{"formula": "ScSn3Bi5", "sg": "P4/nmm", "xc": "r²SCAN+rVV10", "mass per unit volume [g/cc]": 8.79, "energy above the convex hull of competing phases [meV per atom]": 76, "E_coh [eV per atom]": 3.15, "total density of states (TDOS) at E_F [per eV per atom]": 0.37}
{"formula": "BeCdSn2P4(101)", "sg": "I-4", "case": "half a plane of Cd termination above P, from the bulk band edges", "xc": "HSE06", "surface ionization potential [eV]": 5.17}
{"formula": "Ca2YGa6", "sg": "P6/mmm", "xc": "r2SCAN", "bare plasma frequency ω_pl [eV]": 3.57, "root mean square (RMS) electron velocity on the Fermi surface [×10⁵ m/s]": 5.95, "ρλ [×10⁻¹⁶ Ω m²]": 24.7, "smallest principal plasma frequency [eV]": 3.56, "largest principal value of ω_p [eV]": 3.58, "product of resistivity and electron mean free path along the most favourable axis [×10⁻¹⁶ Ω m²]": 21.6}
{"formula": "K2FeSe2", "sg": "Ibam", "xc": "r2SCAN", "calculated band-gap energy [eV]": 1.24}